Simulation summary

V$_{6}$IrSi (Pm$\bar{3}$) by r2SCAN → unit cell volume 105.1 Å³, number of formula units Z 1